Rb6Ag2OS in Fm-3m; HSE06 hybrid DFT; magnetic moment 0.00 μB/formula unit
Mn3Br8 in C2/m; r2SCAN+rVV10 (remark: the magnetic order is undecided); magnetic moment 3.25 μB/formula unit
Tl2MnSnCl6 in R-3; GGA-PBEsol (remark: not the ground state); magnetic moment 5.0 μB/formula unit
YSi3 in P-6m2; r2SCAN+rVV10; magnetic moment 0.00 μB/formula unit
GaAl3P4 in P3m1; HSE06 hybrid DFT; magnetic moment 0.00 μB/formula unit
CuSc2Te2F4 in P4mm; r2SCAN+rVV10; magnetic moment 0.00 μB/formula unit
NbCo2Ni in P4/mmm; GGA-PBEsol; magnetic moment 0.76 μB/formula unit
La2GeP in Cmcm; r2SCAN meta-GGA; magnetic moment 0.00 μB/formula unit